DFT results

2H-TaSe2 (P63/mmc)
functional: r2SCAN+rVV10
density: 8.35 g/cm³
energy above competing phases: -72 meV/atom
measured: density 8.66 g/cm³ (2H)

LiMg3Ti7SiO16 (P1)
functional: hybrid DFT (HSE06)
density: 3.85 g/cm³
energy above competing phases: 33 meV/atom

U2Co2Au5Ge4 (I4/mmm)
functional: DFT (r2SCAN)
density: 12.93 g/cm³
energy above competing phases: 55 meV/atom
cohesive energy: 4.32 eV/atom
states at Fermi level: 0.64 per eV per atom

Zr3Co2 (C2/m)
functional: DFT (r2SCAN)
density: 7.24 g/cm³

Li7O2 (P2_1/m)
functional: DFT (r2SCAN)
density: 1.17 g/cm³
energy above competing phases: 26 meV/atom
cohesive energy: 3.15 eV/atom
states at Fermi level: 0.16 per eV per atom

amorphous Zr73Co27
functional: DFT (r2SCAN)
remark: a learned potential made the glass
density: 7.021 g/cm³
mean coordination: 12.393
mean bond length: 3.033 Å
formation energy: -0.036 eV/atom

amorphous Si0.38Sc0.27Ta0.27Al0.08OxNy (N/(N+O) = 0.23)
functional: a learned potential
density: 4.602 g/cm³
number density: 75.546 atoms/nm³
mean coordination of the cations: 4.895

Mg3Zn2Ag3 (P-62m)
functional: DFT (r2SCAN)
density: 6.177 g/cm³
mean distance to the nearest neighbour: 2.734 Å
lattice constant a: 7.045 Å
lattice constant c: 3.297 Å
mean distance from the Zn site to its 11 nearest neighbours: 2.837 Å

GdSc3O6 (P2_1/c)
functional: DFT (r2SCAN)
density: 5.23 g/cm³
energy above competing phases: 29 meV/atom
cohesive energy: 7.11 eV/atom

ScAlB2O6 (C2/c), no spin
functional: r2SCAN+U
density: 3.90 g/cm³

Ni4Ta2O9 (P-3c1)
functional: DFT (r2SCAN)
density: 7.83 g/cm³
energy above competing phases: 19 meV/atom
cohesive energy: 6.07 eV/atom

Cs2InBi3 (R3m)
functional: r2SCAN+rVV10
density: 7.49 g/cm³
cohesive energy: 2.35 eV/atom
states at Fermi level: 0.51 per eV per atom